compound	symmetry	theory	result
K2Na2SSe	P4mm	PBEsol	cell volume V 161.0 Å³; number of atoms in the cell 6; volume per atom 26.83 Å³
Na4P2O7	#19	r²SCAN	cell volume V (Z = 4) 671.8 Å³